Computed values

| compound | method | remark | work function of the parted electrode [eV] | unrelaxed work of separation [J/m²] |
|---|---|---|---|---|
| CaPt gate on HfO2 | r2SCAN | a learned potential made the glass | 2.62 | 2.39 |
| largely disordered BaCr gate on HfSiO4, with 2 interfacial O atoms per nm² | r2SCAN | a learned potential made the glass | 2.317 | 2.525 |
| Ir3Sb on amorphous ZrO2 | r2SCAN | a learned potential made the glass | 4.482 | 0.203 |
| crystalline AgPd gate on Al2O3 | r2SCAN | a learned potential made the glass | 4.839 | 0.638 |
| Cr3Hf on amorphous ZrO2 | r2SCAN | a learned potential made the glass | 3.663 | 3.603 |
| crystalline RuW gate on Al2O3 | r2SCAN | a learned potential made the glass | 4.837 | 2.097 |
| SnW gate on Al2O3 | r2SCAN | a learned potential made the glass | 4.394 | 0.320 |
| largely disordered HfPd gate on HfO2 | r2SCAN | a learned potential made the glass | 3.531 | 3.944 |